| formula | symmetry | functional | computed electronic band gap [eV] |
|---|---|---|---|
| Ni2CuIn3 | Cmmm | hybrid DFT (HSE06) | 0.0 |